{"compound": "Pt4GaSi", "space_group": "P4/mmm, tetragonal", "method": "DFT (r2SCAN)", "shear modulus [GPa]": 71.5, "Young's modulus [GPa]": 193, "Poisson ratio": 0.35, "density [g/cm³]": 15.3, "hydrostatic bulk modulus [GPa]": 212, "universal anisotropy index": 0.48}
{"compound": "CaY2AlO", "space_group": "P4/mmm, tetragonal", "method": "DFT (r2SCAN)", "shear modulus [GPa]": 57.4, "Young's modulus [GPa]": 138, "Poisson ratio": 0.21, "density [g/cm³]": 4.08, "hydrostatic bulk modulus [GPa]": 78.0, "universal anisotropy index": 0.02}
{"compound": "Y3SnN", "space_group": "Pm-3m, cubic", "method": "DFT (r2SCAN)", "shear modulus [GPa]": 65, "Young's modulus [GPa]": 158}
{"compound": "HfTaB4", "space_group": "P6/mmm, hexagonal", "method": "DFT (r2SCAN)", "shear modulus [GPa]": 236, "Young's modulus [GPa]": 554, "Poisson ratio": 0.18, "density [g/cm³]": 11.8, "hydrostatic bulk modulus [GPa]": 285, "universal anisotropy index": 0.17}
{"compound": "C5H8N4O6", "space_group": "P-1", "method": "r2SCAN+rVV10", "shear modulus [GPa]": 7.5, "Young's modulus [GPa]": 20.1, "Poisson ratio": 0.34, "density [g/cm³]": 1.78, "hydrostatic bulk modulus [GPa]": 16.8, "universal anisotropy index": 9.2}
{"compound": "C32H28MnO10", "space_group": "P-1, triclinic", "method": "r2SCAN+rVV10", "shear modulus [GPa]": 8.6, "Young's modulus [GPa]": 22.6, "Poisson ratio": 0.32, "density [g/cm³]": 1.54, "hydrostatic bulk modulus [GPa]": 14.3, "universal anisotropy index": 12}
{"compound": "Y2PdSn6", "space_group": "Cmmm, orthorhombic", "method": "DFT (r2SCAN)", "shear modulus [GPa]": 39.2, "Young's modulus [GPa]": 98.7, "Poisson ratio": 0.26, "density [g/cm³]": 7.35, "hydrostatic bulk modulus [GPa]": 68.0, "universal anisotropy index": 0.14}
{"compound": "TiWGe2Si2", "space_group": "F222", "method": "DFT (r2SCAN)", "shear modulus [GPa]": 111, "Young's modulus [GPa]": 270}
{"compound": "antifluorite K2PtCl6", "space_group": "Fm-3m", "method": "r2SCAN+rVV10", "shear modulus [GPa]": 11.5, "Young's modulus [GPa]": 29.3, "Poisson ratio": 0.27, "density [g/cm³]": 3.58, "hydrostatic bulk modulus [GPa]": 21.7, "universal anisotropy index": 0.34, "measured": "density 3.499 g/cm³"}
{"compound": "Sc2NiCu", "space_group": "P4/mmm, tetragonal", "method": "DFT (r2SCAN)", "shear modulus [GPa]": 44.6, "Young's modulus [GPa]": 117, "Poisson ratio": 0.32, "density [g/cm³]": 5.42, "hydrostatic bulk modulus [GPa]": 106, "universal anisotropy index": 0.05}
{"compound": "Cu5SnGe", "space_group": "P4/mmm, tetragonal", "method": "DFT (r2SCAN)", "shear modulus [GPa]": 37.6, "Young's modulus [GPa]": 102, "Poisson ratio": 0.36, "density [g/cm³]": 8.41, "hydrostatic bulk modulus [GPa]": 121, "universal anisotropy index": 0.83}
{"compound": "Sr3TaAs3O", "space_group": "Pnma, orthorhombic", "method": "r2SCAN+rVV10", "shear modulus [GPa]": 24, "Young's modulus [GPa]": 61}
{"compound": "HfNb3Zn8", "space_group": "P3m1", "method": "DFT (r2SCAN)", "shear modulus [GPa]": 84.1, "Young's modulus [GPa]": 211, "Poisson ratio": 0.26, "density [g/cm³]": 8.98, "hydrostatic bulk modulus [GPa]": 144, "universal anisotropy index": 0.03}
{"compound": "V3MoC4", "space_group": "P63/mmc, hexagonal", "method": "DFT (r2SCAN)", "shear modulus [GPa]": 217, "Young's modulus [GPa]": 531}
{"compound": "Nb12WMn3", "space_group": "Fm-3", "method": "DFT (r2SCAN)", "shear modulus [GPa]": 76, "Young's modulus [GPa]": 197}
{"compound": "Sr16Cu8O23", "space_group": "P-1, triclinic", "method": "DFT (r2SCAN)", "shear modulus [GPa]": 57.2, "Young's modulus [GPa]": 145, "Poisson ratio": 0.26, "density [g/cm³]": 5.44, "hydrostatic bulk modulus [GPa]": 101, "universal anisotropy index": 0.27}
{"compound": "Mg2CrWO6", "space_group": "P1", "method": "r2SCAN+U", "shear modulus [GPa]": 100, "Young's modulus [GPa]": 257, "Poisson ratio": 0.28, "density [g/cm³]": 6.10, "hydrostatic bulk modulus [GPa]": 195, "universal anisotropy index": 0.08}
{"compound": "Y2CoAs", "space_group": "Amm2, orthorhombic", "method": "DFT (r2SCAN)", "shear modulus [GPa]": 54.0, "Young's modulus [GPa]": 133, "Poisson ratio": 0.23, "density [g/cm³]": 5.98, "hydrostatic bulk modulus [GPa]": 81.5, "universal anisotropy index": 0.29}
{"compound": "PrNiGe3", "space_group": "Cmmm", "method": "DFT (r2SCAN)", "shear modulus [GPa]": 71.1, "Young's modulus [GPa]": 173, "Poisson ratio": 0.22, "density [g/cm³]": 7.33, "hydrostatic bulk modulus [GPa]": 100, "universal anisotropy index": 0.10}
{"compound": "LaMo2O6", "space_group": "P21, monoclinic", "method": "r2SCAN+U", "shear modulus [GPa]": 46, "Young's modulus [GPa]": 124}
{"compound": "MgFeP2O7", "space_group": "P-1", "method": "r2SCAN+U", "shear modulus [GPa]": 59, "Young's modulus [GPa]": 151}
{"compound": "ordered ScGa0.75Al0.25", "space_group": "Pmm2, orthorhombic", "method": "DFT (r2SCAN)", "shear modulus [GPa]": 45.5, "Young's modulus [GPa]": 115, "Poisson ratio": 0.26, "density [g/cm³]": 4.27, "hydrostatic bulk modulus [GPa]": 78.6, "universal anisotropy index": 1.5}
{"compound": "C3H10BaNO9P3", "space_group": "P-1, triclinic", "method": "r2SCAN+rVV10", "shear modulus [GPa]": 18.0, "Young's modulus [GPa]": 47.0, "Poisson ratio": 0.31, "density [g/cm³]": 2.71, "hydrostatic bulk modulus [GPa]": 37.9, "universal anisotropy index": 1.5}
{"compound": "Cu3Au-type Zr3In", "method": "DFT (r2SCAN)", "shear modulus [GPa]": 55.3, "Young's modulus [GPa]": 140, "Poisson ratio": 0.27, "density [g/cm³]": 7.25, "hydrostatic bulk modulus [GPa]": 99.9, "universal anisotropy index": 0.77}
{"compound": "ScCoSi", "space_group": "Pnma, orthorhombic", "method": "DFT (r2SCAN)", "shear modulus [GPa]": 89, "Young's modulus [GPa]": 217}
{"compound": "CuMg2TeO6", "space_group": "P1", "method": "DFT (r2SCAN)", "shear modulus [GPa]": 65.3, "Young's modulus [GPa]": 170, "Poisson ratio": 0.30, "density [g/cm³]": 5.21, "hydrostatic bulk modulus [GPa]": 130, "universal anisotropy index": 0.99}
{"compound": "CaNiGeSi2", "space_group": "I4mm, tetragonal", "method": "DFT (r2SCAN)", "shear modulus [GPa]": 52.3, "Young's modulus [GPa]": 133, "Poisson ratio": 0.27, "density [g/cm³]": 4.56, "hydrostatic bulk modulus [GPa]": 97.8, "universal anisotropy index": 0.12}
{"compound": "(BrOF2)(PF6)", "space_group": "Pna21", "method": "r2SCAN+rVV10", "shear modulus [GPa]": 5, "Young's modulus [GPa]": 14}
{"compound": "LaMgCu2Si2", "space_group": "P-3m1, trigonal", "method": "DFT (r2SCAN)", "shear modulus [GPa]": 62.9, "Young's modulus [GPa]": 154, "Poisson ratio": 0.23, "density [g/cm³]": 5.40, "hydrostatic bulk modulus [GPa]": 93.3, "universal anisotropy index": 0.43}
{"compound": "GeSbTe3", "space_group": "P21/m, monoclinic", "method": "r2SCAN+rVV10", "shear modulus [GPa]": 10.9, "Young's modulus [GPa]": 29.5, "Poisson ratio": 0.35, "density [g/cm³]": 6.33, "hydrostatic bulk modulus [GPa]": 31.5, "universal anisotropy index": 0.62}
{"compound": "LaNiIrSnP", "space_group": "P4/nmm, tetragonal", "method": "DFT (r2SCAN)", "shear modulus [GPa]": 85.7, "Young's modulus [GPa]": 215, "Poisson ratio": 0.25, "density [g/cm³]": 9.98, "hydrostatic bulk modulus [GPa]": 145, "universal anisotropy index": 0.17}
{"compound": "Nb5Mo", "space_group": "Cmmm", "method": "DFT (r2SCAN)", "shear modulus [GPa]": 21.5, "Young's modulus [GPa]": 62.0, "Poisson ratio": 0.44, "density [g/cm³]": 8.84, "hydrostatic bulk modulus [GPa]": 187, "universal anisotropy index": 7.6}